HSE12 predicts that a thin film exposing the (100) face of Co2PtNi3Al6 (~12 Å thick ({102} of the parent tetragonal lattice), outermost Co replaced by Ru) has a computed energy gap of 0.00 eV.